HSE06 with spin–orbit coupling predicts that Bi4O4Se3 (space group Amm2) has an undoped Seebeck coefficient at 600 K of 204 uV/K and an undoped Seebeck coefficient at 900 K of 128 uV/K.
r²SCAN with spin–orbit coupling predicts that α-SnS (space group Pnma) (remark: The undoped crystal's own electrons and holes change the coefficient by 10 μV/K or more up to 10¹⁸ per cm³ at 600 K and up to 10¹⁹ at 900 K, and the second set's often at heavier doping and lower temperature too. Those values hang on the gap, and on giving electrons and holes the same relaxation time. r2SCAN usually makes a gap too narrow. HSE06 gives these bands a gap of 0.66 eV) has an undoped Seebeck coefficient at 300 K of -67 uV/K, an undoped Seebeck coefficient at 600 K of -45 uV/K and an undoped Seebeck coefficient at 900 K of -40 uV/K.
HSE06 with spin–orbit coupling predicts that Bi2SrBaO6 (space group P21) has an undoped Seebeck coefficient at 600 K of -318 uV/K and an undoped Seebeck coefficient at 900 K of -219 uV/K.
HSE06 with spin–orbit coupling predicts that HgGeSe (space group C2/m) has an intrinsic S at T = 300 K along the principal axis with the smallest σ of -40 uV/K, an intrinsic S at T = 600 K along the principal axis with the smallest σ of -56 uV/K and an intrinsic S at T = 900 K along the principal axis with the smallest σ of -64 uV/K.